Calculated properties

Calculations on Rb1 Sc1 Se4 (P4/nbm) with r2SCAN+rVV10 shifted to the HSE06 gap yield a refractive index at 589 nm (E ⊥ c) of 3.53 and a real part of the refractive index for E ∥ c at 589 nm of 2.46.

With r2SCAN shifted to the HSE06 gap, we obtain for O9 Ra3 Y4 (R32) a refractive index at 589 nm (E ⊥ c) of 1.98 and a real part of the refractive index for E ∥ c at 589 nm of 2.03.

With r2SCAN shifted to the HSE06 gap, we obtain for Cu2F5 (P-1) a 589 nm refractive index for polarization 42° off the c-axis of 1.90, a principal refractive index at 589 nm (45° from a) of 2.15 and a 589 nm refractive index along an indicatrix axis inclined at 33° to b of 2.38.

Calculations on Ca2 Np1 O6 Rb3 (C2/m) with r2SCAN shifted to the HSE06 gap yield a refractive index at 589 nm approximately along c* of 1.80, a principal refractive index at 589 nm (6° from a) of 1.84 and a refractive index along the b axis at 589 nm of 1.86.

With r2SCAN+rVV10 shifted to the HSE06 gap, we obtain for Cs3 La2 Np1 S6 (C2/m) a RI (λ = 589 nm, ⊥ ab plane) of 2.19, a principal refractive index at 589 nm (36° from a) of 2.56 and a 589 nm refractive index along an indicatrix axis inclined at 36° to b of 2.57.

With r2SCAN shifted to the HSE06 gap, we obtain for Ce1 Cs1 F6 Tl1 (P312) a refractive index at 589 nm (E ⊥ c) of 1.57 and a real part of the refractive index for E ∥ c at 589 nm of 1.52.

Calculations on Cs2 Te2 Zn1 (Ibam) with r2SCAN+rVV10 shifted to the HSE06 gap yield an index of refraction for a-polarized light (589 nm) of 2.28, a refractive index along the b axis at 589 nm of 2.30 and a real part of the refractive index for E ∥ c at 589 nm of 2.42.

With r2SCAN shifted to the HSE06 gap, we obtain for Na2PaMoO6 (C2/m) a principal refractive index at 589 nm (58° from a) of 2.06, a principal refractive index at 589 nm (45° from a) of 2.30 and a 589 nm refractive index along an indicatrix axis inclined at 41° to b of 2.42.